Q: What does r²SCAN give for InZn3Pd6 [P2_1/m]?
A: The mean formation energy of a set of vacancies is 0.82 eV.